DFT results

r2SCAN run on Na2CrTi2Se6 (P-1, no. 2) finished: energy above the convex hull = 9 meV/atom, energy of cohesion = 4.01 eV atom⁻¹, ρ = 4.48 g cm⁻³